First-principles data

crystal & space group & functional & magnetization M [Bohr magnetons per atom] \\
\hline
CrPt$_4$Cu$_3$ & #139 & r2SCAN meta-GGA & 0.39 \\